Simulation summary

RhLaGe (space group P63/mmc, hexagonal) | r2SCAN | cell length a 4.263 angstrom | lattice parameter c 8.544 angstrom | theoretical density 7.765 g cm⁻³ | ⟨dNN⟩ 2.727 angstrom | shortest interatomic distance 2.461 angstrom